[GGA-PBEsol] CsRbLiDyBr6 (Pmmm): mean distance from Cs to its 12 nearest neighbours = 3.874 Å